Calculated properties

With r²SCAN+rVV10, we obtain for AuSn(10-10) (P63/mmc)/InGaN2(010) (Pmc21) [wurtzite (10-10)] (remark: this method failed a lab check: work of separation) a work of separation of 1.82 J/m².
With r²SCAN+rVV10, we obtain for R-3m Bi2Se3(0001) on Cmc21 Ag2GeS3(100) a work of separation of 0.26 J/m², a shortest interatomic distance across the interface of 3.28 angstrom and an interfacial dipole shift of -0.17 eV.
Calculations on Pd(111) (Fm-3m)/GeO2(100) (P42/mnm) with r²SCAN+rVV10 (remark: this method failed a lab check: work of separation) yield a work of separation of 0.80 J/m².
With r²SCAN+rVV10, we obtain for Pt2Si(100) (I4/mmm)/Si3N4(10-10) (P63/m) (remark: this method failed a lab check: work of separation) a work of separation of 2.16 J/m².
With r²SCAN+rVV10, we obtain for Im-3m Ta(111) on P-3m1 TiS2(0001) (remark: this method failed a lab check: work of separation) a work of separation of 2.73 J/m².
With r²SCAN+rVV10, we obtain for TiB(101) covered by Sc(0001) a work of separation of 4.01 J/m², a metal–substrate work of adhesion Wa (not exceeding 2σ_metal) of 3.00 J/m², an equilibrium wetting angle θeq of 0 ° and an interfacial distance of 1.43 angstrom.
With r²SCAN+rVV10, we obtain for Cu(100) (Fm-3m)/In2S3(001) (I41/amd) (remark: this method failed a lab check: work of separation) a work of separation of 1.27 J/m².
With r²SCAN+rVV10, we obtain for CsCuO(110) (Cmcm)/AgAlTe2(101) (I-42d) a work of separation of 0.38 J/m², a shortest interatomic distance across the interface of 2.19 angstrom and an interfacial dipole shift of -1.72 eV.
Calculations on P21/c MoO2(10-1) on P21/m ZrSe3(001) with r²SCAN+rVV10 (remark: this method failed a lab check: work of separation) yield a work of separation of 0.241 J/m².
With r²SCAN+rVV10, we obtain for Fm-3m TiN(100) on Imm2 Cu2SnTe3(010) a work of separation of 0.57 J/m², a shortest interatomic distance across the interface of 2.01 angstrom and a ΔΦ (TiN relative to Cu2SnTe3) of -1.72 eV.
With r²SCAN+rVV10, we obtain for HfSi(111) covered by Bi(0001) a work of separation of 0.88 J/m², an equilibrium wetting angle θeq of 0 ° and an interfacial distance of 1.91 angstrom.
With r²SCAN+rVV10, we obtain for Ac(111) (Fm-3m)/BaMg2P2(0001) (P-3m1) (remark: this method failed a lab check: work of separation) a work of separation of 1.13 J/m².
Calculations on P4/nmm Bi2OS2(001) on Pnma SrZrO3(010) with r²SCAN+rVV10 yield a work of separation of 1.17 J/m², a shortest interatomic distance across the interface of 2.75 angstrom and an interfacial dipole shift of 0.64 eV.
With r²SCAN+rVV10, we obtain for LiPd(0001) (P-6m2)/PtS2(0001) (P-3m1) (remark: this method failed a lab check: work of separation) a work of separation of 1.73 J/m².
With r²SCAN+rVV10, we obtain for Fd-3m YNi2(100) on P42/nmc HfO2(001) (remark: this method failed a lab check: work of separation) a work of separation of 2.26 J/m².
Calculations on P-6m2 WC(10-11) on Fm-3m Li3Sb(110), fit 2 with r²SCAN+rVV10 (remark: this method failed a lab check: work of separation) yield a work of separation of 1.83 J/m².